Cu3CaSr2O6 [No. 12]; SevenNet-0 (machine-learned potential); conventional cell volume 314.0 Å³; number of atoms in the cell 24
Ir5Co [No. 65]; r²SCAN; unit cell volume 165.2 Å³; number of formula units Z 2
MgCsSb [No. 129]; PBE; volume of the unit cell 225.4 Å³; number of atoms in the cell 6
AlCo2Nb [No. 123]; PBEsol; unit-cell volume 49.70 Å³; number of atoms in the cell 4; volume per atom 12.43 Å³
HfZr2TiO8 [Pm]; PBEsol; unit cell volume 236.9 Å³; number of atoms in the cell 12
Cd3Zn3Hg4S6Te4 [No. 8]; PBEsol; conventional cell volume 1065 Å³; number of formula units Z 2
CuPtBa2 [No. 38]; LDA; unit-cell volume 221.4 Å³; number of formula units Z 2; volume per atom 27.68 Å³
MnBO3 [No. 15]; r2SCAN+U; conventional cell volume 182.6 Å³; number of formula units Z 4; volume per atom 9.130 Å³
Ni5Zn [No. 65]; PBEsol; cell volume V 128.4 Å³; number of formula units Z 2; volume per atom 10.70 Å³
W3Cr3B8 [No. 2]; MACE-MPA-0 (machine-learned potential); volume of the conventional unit cell 124.9 Å³; number of formula units Z 1; volume per atom 8.924 Å³
α-VSr2O4; SCAN; conventional cell volume 181.3 Å³; number of formula units Z 2
RuGd2N3 [No. 71]; r²SCAN; volume of the unit cell (Z = 2) 162.8 Å³; volume per atom 13.57 Å³